Computed values

Q: What does r²SCAN+rVV10 give for LiUSn2S5 (space group Cmc21)?
A: The valence-band density-of-states effective mass is 0.74 m₀, the effective DOS N_v (T = 300 K) is 1.6e+19 per cm³ and the spacing between the uppermost valence band and the next one of like spin is 0.13 eV.

Task: estimate the r²SCAN+rVV10 result for SiO₂ grown on SiGe (25% Ge) (001) (remark: not checked against measurements).
Answer: film electronic permittivity (out-of-plane) 2.09

Task: estimate the r2SCAN result for BaSr7Nb8O24 (space group Pm-3m).
Answer: bare intraband plasma frequency ħω_p 4.73 eV, lowest plasmon energy 2.22 eV, extent of the optically clear region above the plasmon energy 0.53 eV, plasmonic quality factor −ε_1/ε_2 at 633 nm 5.0, absorptance averaged over the solar spectrum in the opaque limit 34 % and visible light transmittance of a 10 nm film 97 %

Task: estimate the optB86b-vdW result for 1T-SiTe2 (space group P-3m1).
Answer: magnetic moment 0.00 μB per atom